At the PBEsol level, ScRuSi (space group No. 189) shows a volume of the unit cell (Z = 3) of 135.5 Å³. According to PET-MAD-S 1.6 (machine-learned potential), Pb<sub>4</sub>S<sub>3</sub>Se (space group No. 166) has a conventional cell volume (hexagonal axes) of 658.9 Å³, a number of formula units Z of 3 and a volume per atom of 27.45 Å³. According to PET-OMat-S (machine-learned potential), In<sub>3</sub>AlSb<sub>4</sub> (space group No. 115) has a volume of the conventional unit cell of 278.7 Å³, a number of formula units Z of 1 and a volume per atom of 34.84 Å³. According to PBE, ThCr2Si2-type LaCo2Si2 (space group I4/mmm) has a unit cell volume (Z = 2) of 161.2 Å³ and a volume per atom of 16.12 Å³. According to PBE, AuSbTe<sub>2</sub> (space group No. 160) has a unit cell volume (hexagonal axes) of 333.5 Å³, a number of atoms in the cell of 12 and a volume per atom of 27.80 Å³. At the r2SCAN level, ZrPdAuZn (space group F-43m) shows a unit-cell volume (16 atoms) of 272.8 Å³. At the PBEsol level, NaLi3Au2In2 (space group P-4m2) shows a unit cell volume of 142.2 Å³, a number of formula units Z of 1 and a volume per atom of 17.78 Å³. According to HSE06+D3(BJ), GaBiSe (space group No. 11) has a unit cell volume (6 atoms) of 165.1 Å³. At the r2SCAN level, Pd<sub>2</sub>InS<sub>3</sub> (space group No. 164) shows a unit-cell volume of 228.4 Å³ and a number of atoms in the cell of 12. According to r2SCAN, VZn<sub>2</sub> (space group No. 191) (remark: not the ground state; doubtful) has a cell volume V (Z = 1) of 40.90 Å³. At the SG4 level, Ca<sub>2</sub>SrMg (space group No. 65) shows a cell volume V (8 atoms) of 312.5 Å³. According to PBEsol, MgYCu<sub>2</sub> (space group No. 123) has a volume of the unit cell (Z = 1) of 70.87 Å³. According to r²SCAN+rVV10, Pb<sub>2</sub>ZnF<sub>6</sub> (space group No. 139) has a volume of the conventional unit cell (18 atoms) of 242.6 Å³. According to GFN1-xTB (tight binding), RuCo2Ni2Si10 (space group R-3m) has a unit cell volume (hexagonal axes, Z = 3) of 659.3 Å³. At the PET-MAD-S 1.6 (machine-learned potential) level, ordered Ca<sub>2</sub>CdSb<sub>0.5</sub>As<sub>0.5</sub>Bi (space group No. 8) shows a unit cell volume (20 atoms) of 584.0 Å³ and a volume per atom of 29.20 Å³. According to PET-MAD (a learned potential that was trained on r²SCAN), at its own relaxed structure and not DFT's, klockmannite CuSe (space group No. 194) has a unit cell volume (12 atoms) of 239.3 Å³.